Computed values

| crystal | symmetry | theory | magnetic moment [μB per atom] |
|---|---|---|---|
| CuIn2Si2N5 | Pbcn | r²SCAN | 0.00 |